First-principles data

According to PET-MAD-S 1.6 (machine-learned potential), alpha-Mg3Sb2 has a unit cell volume (5 atoms) of 130.5 Å³.